Q: What does DFT (r2SCAN) give for intermetallic RuCo4Ni2 in I4mm (remark: another spin order may be lower)?
A: The total magnetic moment is 9.18 μB per formula unit.

Task: estimate the SCAN result for CuCrS2 (copper chromium disulfide) in R3m (remark: other calculations of this phase find no net moment).
Answer: total magnetic moment 3.0 μB/formula unit

Q: What does DFT (r2SCAN) give for the vanadium iron germanide V2Fe3Ge in P63/mmc?
A: The total spin moment is 0.00 μB/formula unit.

Task: estimate the vdW-DF3-opt2 result for the lutetium cobalt boride LuCo3B2 in P6/mmm.
Answer: total magnetic moment 0.00 μB per formula unit